ordered Zr0.5Ti0.5N (space group C2/m, monoclinic) / DFT-PBEsol / volume of the unit cell: 254.9 Å³ / number of atoms in the cell: 24
LaPO4 (space group P6222) / DFT-r2SCAN / volume of the unit cell (Z = 3): 293.2 Å³
ZrNiGe (space group Pnma, orthorhombic) / r2SCAN+rVV10 / volume of the unit cell (12 atoms): 184.9 Å³ / volume per atom: 15.40 Å³
Cu2NiMn3O8 (space group R-3m) / DFT-r2SCAN / volume of the unit cell (hexagonal axes, 42 atoms): 419.2 Å³
Li4Ag2Te3 (space group P-3m1, trigonal) / DFT-PBEsol / volume of the unit cell: 206.3 Å³ / number of atoms in the cell: 9
C4H10F4GeS2 (space group P21/c) / r2SCAN+rVV10+SOC / volume of the unit cell: 822.1 Å³ / number of atoms in the cell: 84 / volume per atom: 9.787 Å³
In3Ga2As2Sb3 (space group R3m, rhombohedral) / PET-OMat-S (machine-learned potential) / volume of the unit cell (hexagonal axes): 934.6 Å³ / number of atoms in the cell: 30
ZrSi2N4 (space group Fd-3m, cubic) / GFN1-xTB (tight binding) / volume of the unit cell: 575.7 Å³ / number of atoms in the cell: 56
Rb3K2AgSb2 (space group R-3m, rhombohedral) / DFT-r2SCAN / volume of the unit cell (hexagonal axes): 943.8 Å³ / number of formula units Z: 3
Rb4N5(N3)I2 (space group Amm2) / r2SCAN+rVV10 / volume of the unit cell (28 atoms): 671.2 Å³
Ti2P4TeSe11 (space group P1, triclinic) / r2SCANh / volume of the unit cell (18 atoms): 545.6 Å³
Ti4VCo3 (space group Pmmm, orthorhombic) / DFT-r2SCAN / volume of the unit cell: 111.0 Å³ / number of formula units Z: 1
Ga2TeSe (space group P63mc, hexagonal) / PBE+D3(BJ) / volume of the unit cell: 436.2 Å³ / number of formula units Z: 4 / volume per atom: 27.27 Å³
LiTlMg2Cl6 (space group C2/c, monoclinic) / r2SCAN+rVV10 / volume of the unit cell: 1098 Å³ / number of formula units Z: 4
Cr2TaNbO8 (space group Imm2, orthorhombic) / DFT-PBEsol / volume of the unit cell: 257.1 Å³ / number of formula units Z: 2 / volume per atom: 10.71 Å³
SmSnBi (space group Cmcm, orthorhombic) / r2SCAN+rVV10 / volume of the unit cell (12 atoms): 343.8 Å³ / volume per atom: 28.65 Å³
Sr2PdPtO6 (space group P312, trigonal) / DFT-PBEsol / volume of the unit cell: 150.6 Å³ / number of atoms in the cell: 10
In2Al2PAs3 (space group Cmm2, orthorhombic) / MACE-MPA-0 (machine-learned potential) / volume of the unit cell (16 atoms): 408.5 Å³
TiTa2W2Mo4 (space group C2/m, monoclinic) / DFT-PBEsol / volume of the unit cell (Z = 2): 285.1 Å³
InGa2AlP4 (space group Amm2, orthorhombic) / DFT-r2SCAN / volume of the unit cell (16 atoms): 345.2 Å³ / volume per atom: 21.57 Å³
Cd2SnGeP4 (space group Aem2) / PET-OMat-S+D3(BJ) (machine-learned potential) / volume of the unit cell: 761.5 Å³ / number of formula units Z: 4
Sc3SiB6 (space group Pmma, orthorhombic) / DFT-r2SCAN / volume of the unit cell (Z = 4): 435.6 Å³
TaNiPt (space group Ama2, orthorhombic) / DFT-r2SCAN / volume of the unit cell (12 atoms): 175.0 Å³
Ge2FeTaO6 (space group P4/mmm, tetragonal) / DFT-PBEsol / volume of the unit cell: 115.9 Å³ / number of formula units Z: 1